Simulation summary

crystal, space group, system, functional, remark, result
In2Al4P5Bi, P3m1, -, PBEsol, -, frequency of the lowest Γ-point optical mode (negative values denote imaginary frequencies) 24.41 1/cm
Cm(BF4)3, P6_3/m, -, r2SCAN, -, shortest B–F bond length 1.33 angstrom; nearest-neighbour distance d(Cm–F) 2.40 angstrom
CdSnS2, C2/m, -, r2SCAN, -, frequency of the lowest Γ-point optical mode (negative values denote imaginary frequencies) 30.31 1/cm
AlOF, Pnma, at 300 K, r2SCAN, -, 50% thermal conductivity accumulation frequency at 100 nm grain size 134 1/cm; 90% thermal conductivity accumulation frequency at 100 nm grain size 443 1/cm
Sc2S3, P-1, hole carriers, HSE06 + spin-orbit coupling, -, 300 K Seebeck coefficient when doped to 1e+18 carriers per cubic centimeter 493 μV K⁻¹; 300 K Seebeck coefficient when doped to 1e+19 carriers per cubic centimeter 301 μV K⁻¹; 300 K Seebeck coefficient when doped to 1e+20 carriers per cubic centimeter 138 μV K⁻¹; 300 K Seebeck coefficient when doped to 1e+21 carriers per cubic centimeter 41 μV K⁻¹
MnGa4Al, I4/mcm, -, r2SCAN, "metallic, and in good metals electrons carry most of the heat", B/G ratio 2.18; compressional wave velocity 4.37 km s⁻¹; transverse acoustic velocity 2.33 km s⁻¹; average sound velocity 2.60 km s⁻¹; Debye characteristic temperature 304 K; amorphous limit of the lattice thermal conductivity 0.77 W m-1 K-1
Al3CrO6, R3, -, r²SCAN+U, -, volume per atom 8.8 Å³/atom
Sr8PdPtAu2, P2/m, -, r2SCAN, -, average net Bader charge per Sr atom 1.15 e; average net Bader charge per Pd atom -2.30 e; average net Bader charge per Pt atom -2.43 e; average net Bader charge per Au atom -2.22 e